DFT results

- ferroelectric orthorhombic O₂Zr, C(Zr) defect: r²SCAN with HSE06 band edges (remark: further charges may be stable) (0/−2) CTL above the VBM 4.07 eV, (0/−2) CTL below the CBM 1.43 eV
- intermetallic BaAg₄Al₆ (P6̄m2, No. 187): r2SCAN Fermi-level density of states 0.25 per eV per atom
- MgO₄Se (I4̄, No. 82), +1.5% biaxial strain in the (001) plane, other dimensions held: PBE0+SOC theoretical direct band gap 7.019 eV
- Mn₂Co₃GaS₈ (manganese cobalt gallium sulfide) (R3̄m, No. 166): HSE06 (remark: not the ground state) volume 17.0 Å^3/atom